{"compound": "Ba2CrNbO6", "space_group": "Fm-3m", "method": "r2SCAN+U", "energy above hull (E_hull) [meV per atom]": 0.0, "crystal density [g/cc]": 6.54}
{"compound": "In0.25Al0.3125Ga0.4375P/In0.4375Al0.5625P heterojunction, (001) orientation, at the in-plane lattice constant of GaAs", "method": "HSE06+SOC", "valence band offset E_v(In0.25Al0.3125Ga0.4375P) − E_v(In0.4375Al0.5625P) [eV]": 0.255, "calculated bandgap of In0.25Al0.3125Ga0.4375P [eV]": 1.984, "calculated bandgap of In0.4375Al0.5625P [eV]": 2.177}
{"compound": "Sr2Au6ZnAl", "space_group": "C2/m", "method": "r2SCAN", "atomic volume [Å^3/atom]": 23.1}
{"compound": "P-3m1 Ag2BaS2 (0001) grown on P-3m1 HfS2 (0001)", "method": "r2SCAN+rVV10", "work per unit area to separate the interface into two free surfaces [J/m²]": 0.52, "shortest interatomic distance across the interface [Å]": 2.74, "interface dipole (ID) [eV]": -0.34}
{"compound": "ThOTe", "space_group": "P4/nmm", "method": "r2SCAN+rVV10", "mass-specific isochoric heat capacity at 298 K [J g⁻¹ K⁻¹]": 0.182}
{"compound": "cubic ordered Sn0.125Ge0.875F4", "space_group": "I-43m", "method": "optB86b-vdW", "E_f [eV atom⁻¹]": -2.39}
{"compound": "triclinic ordered Hf0.25Zr0.75O2", "space_group": "P-1", "system": "neutral Zr-site vacancy, Wyckoff position 2i (0.22, 0.71, 0.52), Zr-rich limit", "method": "r2SCAN", "formation energy [eV]": 15.12}
{"compound": "tetragonal InMg14Zn", "space_group": "P4/mmm", "method": "r2SCAN", "Zn 3d electron count per atom (filled states)": 10, "occupied Zn 3d band centre relative to E_F [eV]": -7.35, "In 5s electron count per atom (filled states)": 1.7, "occupied In 5s band centre relative to E_F [eV]": -5.77, "In 5p electron count per atom (filled states)": 3.8, "occupied In 5p band centre relative to E_F [eV]": -2.71}
{"compound": "trigonal ordered Al0.25Ga0.75SF", "space_group": "P3m1", "method": "r2SCAN+D3(BJ)", "electron effective mass [m_e]": 0.30}
{"compound": "hexagonal AlCaGa", "space_group": "P-6m2", "method": "r2SCAN", "atomic volume [Å^3/atom]": 22.8}
{"compound": "triclinic CrGa11Se30", "space_group": "P1", "system": "(010) facet", "method": "r2SCAN+rVV10", "E_surf [J/m²]": 0.15}
{"compound": "monoclinic CrS6Ti2", "space_group": "C2/m", "system": "(20-1) facet, terminated by 3 S, with CrTi2 beneath", "method": "r2SCAN+rVV10", "cleavage energy per unit area [meV/Å^2]": 20.7, "mean in-plane tensile surface stress [N/m]": 0.3}
{"compound": "orthorhombic BBa3N3", "space_group": "P2_12_12_1", "method": "r2SCAN", "E_f [eV atom⁻¹]": -0.98}
{"compound": "tetragonal NpO6Pa", "space_group": "I4/mmm", "method": "r2SCAN shifted to the HSE06 gap", "calculated absorption onset relative to the band gap [eV]": 1.18, "direct optical absorption onset E_onset at 10 μm⁻¹ [eV]": 4.17, "absorption coefficient at 589 nm from direct transitions [per μm]": 0.00, "ideal solar cell efficiency η (thickness L = 0.5 μm, direct absorption) [%]": 0.3}
{"compound": "Cs4FeSbO6", "space_group": "Amm2", "method": "r2SCAN+U", "magnetic moment [μB per atom]": 0.00}
{"compound": "La3ONSe2", "space_group": "C2/m", "system": "at 600 K", "method": "r2SCAN", "κ_L along a [W/(m·K)]": 1.2, "b-direction phonon thermal conductivity k_ph [W/(m·K)]": 1.9, "phonon thermal conductivity parallel to c [W/(m·K)]": 0.91}
{"compound": "brown phase BaCuNd2O5", "method": "r2SCAN", "root-mean-square displacement of oxygen along the c axis at 298 K [Å]": 0.085, "r.m.s. amplitude of thermal vibration of O transverse to the c-axis at T = 298 K [Å]": 0.092}
{"compound": "monoclinic Br6KRb5", "space_group": "C2/m", "method": "r2SCAN+rVV10", "V_zz at the K nucleus [×10²¹ V/m²]": -0.038, "EFG asymmetry parameter η at the K site": 0.39, "magnitude of the K quadrupole coupling constant [MHz]": 0.056, "highest nuclear quadrupole resonance frequency of potassium [MHz]": 0.029}
{"compound": "SrCa5O6", "space_group": "C2/m", "system": "-0.5% biaxial strain in the (001) plane", "method": "r2SCAN", "lowest q = 0 optical phonon frequency ν_opt (minus sign if imaginary) [cm-1]": 155.2, "average high-frequency dielectric constant": 3.530, "long-wavelength refractive index n_∞ averaged over polarisation directions": 1.879}
{"compound": "Bi4SnSe7", "space_group": "P-3m1", "method": "r2SCAN+rVV10", "electron effective mass [m_e]": 0.22}
{"compound": "tetragonal ordered CuIn0.5Ga0.5S2", "space_group": "I-42m", "method": "r2SCANh", "remark": "without LO-TO splitting", "top zone-centre optical mode [cm-1]": 368}
{"compound": "monoclinic LiGaCl4 (lithium tetrachlorogallate)", "space_group": "P2_1/c", "system": "(100) facet, Cl-terminated, with Li beneath, from the bulk band edges", "method": "r2SCAN", "surface electron affinity (EA) [eV]": 3.00}
{"compound": "monoclinic Cs2Hg2MgTe4", "space_group": "C2/m", "method": "r2SCAN+rVV10", "minimum mercury–tellurium bond distance d_min [Å]": 2.77, "minimum magnesium–tellurium bond distance d_min [Å]": 2.98, "minimum cesium–tellurium bond distance d_min [Å]": 3.85}
{"compound": "B-type dysprosium disilicate", "method": "r2SCAN", "electron effective mass m_n* (density of states) [m_e]": 0.55, "effective DOS N_c (T = 300 K) [cm⁻³]": 1e+19, "energy separation between the two lowest conduction bands [eV]": 0.39, "effective mass (holes) [m_e]": 16, "hole density-of-states effective mass [m_e]": 8.5, "effective density of states for holes at room temperature [cm⁻³]": 6.2e+20}